First-principles data

We ran mBEEF on Al4CN2O in I-42m and found that its volume of the unit cell is 171.2 Å³ and its number of formula units Z is 2.

When ThIrSb in P63mc, #186 is calculated with DFT-r2SCAN, the volume of the unit cell (Z = 2) is 144.7 Å³.

When MgCdZn2O4 in Amm2 is calculated with PBE+D3, the volume of the unit cell is 221.1 Å³ and the number of formula units Z is 2.

When CoGeN2 in P63/mmc, #194 is calculated with N12, the volume of the unit cell is 79.47 Å³, the number of formula units Z is 2 and the volume per atom is 9.933 Å³.